Computed values

1. NaLiNb2O6 in R3: r2SCAN+rVV10 total magnetic moment per atom 0.0 Bohr magnetons per atom
2. orthorhombic CsGeBr2Cl in Pmn21: r2SCAN+rVV10 total magnetic moment per atom 0.0 Bohr magnetons per atom
3. tetragonal Al3AsP2 in P42/mmc: r²SCAN total magnetic moment per atom 0.0 Bohr magnetons per atom
4. hexagonal intermetallic ScBe5 in P6/mmm: r²SCAN total magnetic moment per atom 0.0 Bohr magnetons per atom
5. monoclinic rubidium barium fluoride (RbBa2F5) in C2/c: r²SCAN total magnetic moment per atom 0.0 Bohr magnetons per atom
6. orthorhombic TlOCl in Pmmn: r2SCAN+rVV10 total magnetic moment per atom 0.0 Bohr magnetons per atom
7. hexagonal sodium strontium phosphide (NaSrP) in P-62m: r2SCAN+rVV10 total magnetic moment per atom 0.0 Bohr magnetons per atom
8. trigonal indium titanium aluminum phosphide (InTiAlP3) in P3m1: RPBE total magnetic moment per atom 0.2 Bohr magnetons per atom
9. trigonal gold scandium chloride (Au3ScCl6) in P312: r2SCAN+rVV10 total magnetic moment per atom 0.0 Bohr magnetons per atom
10. tetragonal intermetallic LuRh2Sn in I4/mmm: r²SCAN total magnetic moment per atom 0.0 Bohr magnetons per atom
11. RbSc4Se5 in R3m: r2SCAN+rVV10 total magnetic moment per atom 0.0 Bohr magnetons per atom
12. trigonal intermetallic LiNiSn2 in P-3m1: r²SCAN total magnetic moment per atom 0.0 Bohr magnetons per atom